With PBEsol, we obtain for the (010) surface of Ti3C2O [C2/m] (4.5 Å film) a WF of 3.46 eV. Calculations on cubic Ca4MgAu(110) surface [F-43m] (outermost layer Mg, subsurface Ca6Mg2Au2) with r2SCAN yield a WF of 3.01 eV. Calculations on orthorhombic SrMgSn(100) surface [Pnma] (outermost layer Sr, subsurface Mg) with r2SCAN yield a WF of 1.81 eV. With r2SCAN, we obtain for KSbO3-type Bi3Os3O11(100) surface a WF of 4.45 eV. With HSEsol, we obtain for tetragonal CaLa2Cu2O6(101) surface [I4/mmm] (7.4 Å thick film) a WF of 4.64 eV. Calculations on tetragonal Lu5CN4(110) surface [P4/nmm] with r2SCAN yield a WF of 3.48 eV. With r2SCAN, we obtain for tetragonal LaMnCuGe2(103) surface [I-4m2] (outermost layer Mn, subsurface Ge) a WF of 3.53 eV. Calculations on hexagonal Ni2HfSb(10-10) surface [P6_3/mmc] (spin-restricted) with r2SCAN yield a WF of 4.85 eV. Calculations on hexagonal SrPt2B(11-20) surface [P6_222] with r2SCAN yield a WF of 3.06 eV. Calculations on hexagonal Mg3Hf5C(10-10) surface [P6_3/mcm] with r2SCAN yield a WF of 3.96 eV. With r2SCAN, we obtain for the (010) surface of HfNb2C2 [Immm] a WF of 3.75 eV. With r2SCAN+rVV10, we obtain for tetragonal Sc4IrIn3(104) surface [P4/mmm] a WF of 3.99 eV.